PaMnCSb (space group P4/nmm) by r2SCAN meta-GGA -> magnetic moment per formula unit 0.00 μB
Zr2FeP2 (space group P-3m1) by r²SCAN+rVV10 -> magnetic moment per formula unit 0.00 μB
Zn₂NCl (space group #33) by r2SCAN meta-GGA -> magnetic moment per formula unit 0.00 μB
MgCoTi₂O₆ (magnesium cobalt titanium oxide) (space group #146) by DFT (PBE) (remark: other calculations of this phase find no net moment) -> magnetic moment per formula unit 3.0 μB
intermetallic BaPtZn (space group #62) by r²SCAN+rVV10 -> magnetic moment per formula unit 0.00 μB
Zr6MnCo12ZnAl6 (space group R-3) by DFT (PBEsol) (remark: the magnetic order is undecided) -> magnetic moment per formula unit 3.17 μB
Fe2Sb3 (space group R-3c) by r²SCAN+rVV10 (remark: other calculations of this phase find no net moment) -> magnetic moment per formula unit 4.27 μB
CrMnGaC (chromium manganese gallium carbide) (space group #186) by DFT (PBE) -> magnetic moment per formula unit 1.99 μB
intermetallic NaTl₂Bi (space group #216) by r2SCAN meta-GGA -> magnetic moment per formula unit 0.00 μB
Ba₃CoO₅ (barium cobalt oxide) (space group #140) by r2SCAN meta-GGA -> magnetic moment per formula unit 0.00 μB
BaMgCo₂F₈ (barium magnesium cobalt fluoride) (space group #2) by r²SCAN+U -> magnetic moment per formula unit 0.00 μB
IrAsO₂F₆ (space group #65) by HSE06+D3 (remark: another spin order may be lower) -> magnetic moment per formula unit 2.0 μB
Pb₃NdAlTi₃O₁₂ (space group #161) by r2SCAN meta-GGA (remark: 4f moments left out) -> magnetic moment per formula unit 0.00 μB
Mn2FeIr2CoGa2 (space group P-4m2) by LDA (VWN) (remark: another spin order may be lower) -> magnetic moment per formula unit 7.12 μB
FeCo2Pd (space group P3m1) by PBEsol+SOC (remark: another spin order may be lower) -> magnetic moment per formula unit 6.31 μB
ZnHfN₂ (zinc hafnium nitride) (space group #156) by HSE06 hybrid DFT -> magnetic moment per formula unit 0.00 μB
ZnGaAsS (space group #25) by r2SCAN meta-GGA -> magnetic moment per formula unit 0.00 μB
intermetallic Th₇Ni₃ (space group #186) by DFT (PBE) -> magnetic moment per formula unit 0.00 μB
intermetallic V₆PdPt (space group #200) by r2SCAN meta-GGA -> magnetic moment per formula unit 0.00 μB
intermetallic LaAu₃In₄ (space group #166) by r2SCAN meta-GGA -> magnetic moment per formula unit 0.00 μB
FeTeI (space group #59) by r²SCAN+rVV10 -> magnetic moment per formula unit 0.00 μB
cesium metatantalate (space group #12) by r2SCAN meta-GGA -> magnetic moment per formula unit 0.00 μB
BaCu2Ga (space group P63/mmc) by r2SCAN meta-GGA -> magnetic moment per formula unit 0.00 μB
Ba2CuNb3O10 (space group P4/mmm) by r2SCAN meta-GGA -> magnetic moment per formula unit 0.00 μB